Calculated properties

PET-OMAD-S (machine-learned potential) predicts that orthorhombic RuPdZnGa (space group Pmmm, no. 47) has a unit cell volume of 54.01 Å³, a number of formula units Z of 1 and a volume per atom of 13.50 Å³.

DFT (r2SCAN) gives monoclinic Li4TlRuO6 (space group C2, no. 5) a cell volume V (Z = 2) of 245.8 Å³ and a volume per atom of 10.24 Å³.

DFT (r2SCAN) gives CuNi2O4 (space group Fd-3m) a cell volume (Z = 8) of 533.7 Å³.

DFT (r2SCAN) predicts that monoclinic AgAlSeS (space group Cc, no. 9) has a unit cell volume (16 atoms) of 364.8 Å³.

DFT (r2SCAN) gives TaW5Au2 (space group P-4m2) a cell volume V of 130.2 Å³ and a number of atoms in the cell of 8.

DFT (r2SCAN) predicts that tetragonal LiMgPd2 (space group P4/mmm, no. 123) has a conventional cell volume of 57.16 Å³, a number of atoms in the cell of 4 and a volume per atom of 14.29 Å³.

DFT (r2SCAN) predicts that tetragonal YFe2GeSi (space group I4mm, no. 107) (remark: doubtful: it relaxed to a cell whose proportions differ from the given one's by over 8%) has a volume of the unit cell (10 atoms) of 161.3 Å³.

DFT (r2SCAN) predicts that triclinic Li3SnB5O10 (space group P-1, no. 2) has a unit cell volume (Z = 2) of 430.9 Å³ and a volume per atom of 11.34 Å³.

DFT (LDA) predicts that cubic IrNi (space group Pm-3m, no. 221) has a cell volume of 24.02 Å³ and a number of atoms in the cell of 2.

PET-OMat-S+D3(BJ) (machine-learned potential) predicts that monoclinic MnCO3 (space group P2/c, no. 13) (remark: not the ground state) has a volume of the conventional unit cell of 109.1 Å³ and a number of atoms in the cell of 10.

PET-OMat-S (machine-learned potential) predicts that orthorhombic TiWCoAl (space group Pmmm, no. 47) has a volume of the unit cell of 56.85 Å³ and a number of atoms in the cell of 4.

hybrid DFT (HSE06) predicts that HgTlCl (space group P4/nmm) has a volume of the conventional unit cell (6 atoms) of 196.0 Å³ and a volume per atom of 32.67 Å³.